Calculated properties

[r2SCAN] MgTi₄Ni₅ (No. 123): interband ε2 at 3 eV = 20, interband ε2 at 5 eV = 8.1
[r2SCAN + spin-orbit coupling] Ba₇Pd(BO₃)₆ (No. 148) (remark: The holes are so heavy that they may hop rather than move in bands, which the calculation assumes): undoped electrical conductivity over relaxation time at 900 K = 2.2e-05 ×10¹⁸ per Ω m s
[r2SCAN+U+rVV10] Mg5MnCl12 (C2/m): fully spin-polarised energy range at the top of the valence band = 0.78 eV, opposite-spin CBM relative to the overall CBM = 0.66 eV
[HSE06] ordered SnTe₀.₂S₀.₈ (No. 12): computed electronic band gap = 0.0 eV